* Ni$_3$InSnS$_2$ in R$\bar{3}$m, rhombohedral: DFT-r2SCAN cell volume (hexagonal axes) 336.6 Å³, number of atoms in the cell 21
* Co4Nb2O9 in P-3c1: PBE+U unit cell volume (30 atoms) 337.8 Å³, volume per atom 11.26 Å³
* Y4PbPTe2 in Imma: r2SCAN+rVV10 unit cell volume 895.7 Å³, number of formula units Z 4
* Cs$_2$LiYBr$_6$ in Fm$\bar{3}$m, cubic: r2SCAN+rVV10 volume of the unit cell (40 atoms) 1317 Å³
* Hf$_5$Ga$_3$Si in P6$_3$/mcm, hexagonal: DFT-r2SCAN unit cell volume (Z = 2) 334.3 Å³
* LaY2Au2Zn2Si4 in Immm: DFT-r2SCAN cell volume V (22 atoms) 434.3 Å³
* Li$_2$BiSbO$_4$ in Pmma, orthorhombic: PET-OMAD-S (machine-learned potential) unit-cell volume (Z = 2) 209.3 Å³, volume per atom 13.08 Å³
* AgPd$_5$Cd$_2$ in I4/mmm, tetragonal: DFT-r2SCAN volume of the unit cell (16 atoms) 260.3 Å³
* Ru$_3$Ir$_2$Co in P$\bar{3}$m1, trigonal: MACE-MPA-0 (machine-learned potential) unit cell volume 82.50 Å³, number of atoms in the cell 6, volume per atom 13.75 Å³
* Ni$_2$Al$_2$Ge in P$\bar{3}$m1, trigonal: MACE-MPA-0 (machine-learned potential) unit cell volume (5 atoms) 69.01 Å³, volume per atom 13.80 Å³
* Mg3Y3Hg3TlIn2 in Imm2: DFT-r2SCAN unit cell volume 569.4 Å³, number of atoms in the cell 24
* Li$_2$Tl$_2$SSe$_3$ in C2, monoclinic: DFT-HSE06 unit cell volume 420.8 Å³, number of formula units Z 2